Simulation summary

Q: What does r²SCAN give for MgRuP [P-62m]?
A: The L* (CIELAB colour) is 74, the a* is -6, the CIELAB b* is 8 and the chroma in the CIE L*a*b* colour space is 10.

Task: estimate the r²SCAN result for TcPt<sub>3</sub> [I4/mmm].
Answer: L* (CIELAB colour) 88, a* 2, CIELAB b* 3 and chroma in the CIE L*a*b* colour space 3

Q: What does r²SCAN give for Ca2Au3Ga4Ge [P-4m2]?
A: The L* (CIELAB colour) is 82, the a* is 0.00, the CIELAB b* is 7 and the chroma in the CIE L*a*b* colour space is 7.

Q: What does r²SCAN give for Mo2RuPd [I4/mmm]?
A: The L* (CIELAB colour) is 85, the a* is 0.00, the CIELAB b* is 0.00 and the chroma in the CIE L*a*b* colour space is 0.00.

Q: What does r²SCAN give for BaNiAuP [P4/nmm]?
A: The L* (CIELAB colour) is 72, the a* is -1, the CIELAB b* is 4 and the chroma in the CIE L*a*b* colour space is 4.

Q: What does r²SCAN give for Sr<sub>3</sub>Ir<sub>3</sub>Ga<sub>8</sub> [Immm]?
A: The L* (CIELAB colour) is 76, the a* is -1, the CIELAB b* is 0.00 and the chroma in the CIE L*a*b* colour space is 1.

Q: What does r2SCAN+rVV10 give for BaCuTe<sub>2</sub>Se<sub>4</sub> [I-42m]?
A: The L* (CIELAB colour) is 64, the a* is 4, the CIELAB b* is 3 and the chroma in the CIE L*a*b* colour space is 6.

Q: What does r²SCAN give for RuRhZnSb [F-43m]?
A: The L* (CIELAB colour) is 79, the a* is -6, the CIELAB b* is 13 and the chroma in the CIE L*a*b* colour space is 14.

Q: What does r²SCAN give for Hf3Mo3As2P [P-62m]?
A: The L* (CIELAB colour) is 76, the a* is -2, the CIELAB b* is -2 and the chroma in the CIE L*a*b* colour space is 3.

Task: estimate the r²SCAN result for Ca<sub>3</sub>LaIr<sub>8</sub> [P3m1].
Answer: L* (CIELAB colour) 83, a* 0.00, CIELAB b* 3 and chroma in the CIE L*a*b* colour space 3

Task: estimate the r²SCAN result for BaPd<sub>2</sub>Zn [Pmmn].
Answer: L* (CIELAB colour) 75, a* 3, CIELAB b* 7 and chroma in the CIE L*a*b* colour space 8

Q: What does r2SCAN+rVV10 give for Al<sub>3</sub>Te<sub>4</sub> [R-3m]?
A: The L* (CIELAB colour) is 65, the a* is -3, the CIELAB b* is -7 and the chroma in the CIE L*a*b* colour space is 8.

Task: estimate the r²SCAN result for AgGaAl2 [C2/c].
Answer: L* (CIELAB colour) 91, a* 1, CIELAB b* -1 and chroma in the CIE L*a*b* colour space 1

Q: What does r²SCAN give for Ca<sub>2</sub>InN [Cmcm]?
A: The L* (CIELAB colour) is 71, the a* is 3, the CIELAB b* is 2 and the chroma in the CIE L*a*b* colour space is 4.

Task: estimate the r²SCAN result for CaAuAl<sub>6</sub> [P4/mmm].
Answer: L* (CIELAB colour) 80, a* -4, CIELAB b* -3 and chroma in the CIE L*a*b* colour space 5

Q: What does r²SCAN give for HfZr<sub>5</sub>In<sub>6</sub> [Immm]?
A: The L* (CIELAB colour) is 73, the a* is 3, the CIELAB b* is 1 and the chroma in the CIE L*a*b* colour space is 3.